| Compound | Symmetry | Theory | Result |
|---|---|---|---|
| double perovskite Ca2LuNbO6 | - | r²SCAN | number of electrons in occupied 2p states per O atom 5.1; DOS-weighted average of E − E_VBM over occupied O 2p states -1.83 eV |
| F18O8Pb7V4 | No. 14 | r²SCAN | number of electrons in occupied 2p states per O atom 4.6; DOS-weighted average of E − E_VBM over occupied O 2p states -2.23 eV; number of electrons in occupied 2p states per F atom 5.6; DOS-weighted average of E − E_VBM over occupied F 2p states -3.02 eV |
| In2PbSe2Te2 | No. 66 | r²SCAN+rVV10 | number of electrons in occupied 5s states per Te atom 1.7; DOS-weighted average of E − E_VBM over occupied Te 5s states -10.38 eV; number of electrons in occupied 5p states per Te atom 4.3; DOS-weighted average of E − E_VBM over occupied Te 5p states -1.81 eV; number of electrons in occupied 4p states per Se atom 4.6; DOS-weighted average of E − E_VBM over occupied Se 4p states -1.94 eV |
| La2ScPd4Si3 | P-4m2 | r²SCAN | number of electrons in occupied 5d states per La atom 2.2; mean energy of the filled lanthanum 5d states measured from the Fermi level -2.40 eV; number of electrons in occupied 4f states per La atom 0.2; mean energy of the filled lanthanum 4f states measured from the Fermi level -2.07 eV; number of electrons in occupied 3d states per Sc atom 1.8; mean energy of the filled scandium 3d states measured from the Fermi level -2.33 eV |